{"formula": "InTi3Se6", "sg": "R-3", "xc": "r²SCAN+rVV10", "reflectance at 450 nm [%]": 26, "reflectance at 550 nm [%]": 26, "reflectance at 633 nm [%]": 34, "reflectance at 650 nm [%]": 37}
{"formula": "rhombohedral Ca₃Ta₃VN₈", "sg": "R-3m", "xc": "DFT-r2SCAN", "reflectance at 450 nm [%]": 31, "reflectance at 550 nm [%]": 28, "reflectance at 633 nm [%]": 25, "reflectance at 650 nm [%]": 25}
{"formula": "tetragonal FeRu₃Si₂", "sg": "P4/mmm", "xc": "DFT-r2SCAN", "reflectance at 450 nm [%]": 49, "reflectance at 550 nm [%]": 52, "reflectance at 633 nm [%]": 49, "reflectance at 650 nm [%]": 49}
{"formula": "hexagonal Sc₄GaSiN₂", "sg": "P-6m2", "xc": "DFT-r2SCAN", "reflectance at 450 nm [%]": 48, "reflectance at 550 nm [%]": 53, "reflectance at 633 nm [%]": 53, "reflectance at 650 nm [%]": 53}
{"formula": "orthorhombic Ca₂RhIrSi₂", "sg": "Ibam", "xc": "DFT-r2SCAN", "reflectance at 450 nm [%]": 37, "reflectance at 550 nm [%]": 50, "reflectance at 633 nm [%]": 50, "reflectance at 650 nm [%]": 50}
{"formula": "orthorhombic Zr₂NiAl₅", "sg": "Pbam", "xc": "DFT-r2SCAN", "reflectance at 450 nm [%]": 49, "reflectance at 550 nm [%]": 50, "reflectance at 633 nm [%]": 51, "reflectance at 650 nm [%]": 51}
{"formula": "tetragonal Ti₅MnAl₂", "sg": "I4/mmm", "xc": "DFT-r2SCAN", "reflectance at 450 nm [%]": 56, "reflectance at 550 nm [%]": 55, "reflectance at 633 nm [%]": 56, "reflectance at 650 nm [%]": 55}
{"formula": "Ga4Bi", "sg": "Imma", "xc": "DFT-r2SCAN", "reflectance at 450 nm [%]": 85, "reflectance at 550 nm [%]": 84, "reflectance at 633 nm [%]": 84, "reflectance at 650 nm [%]": 84}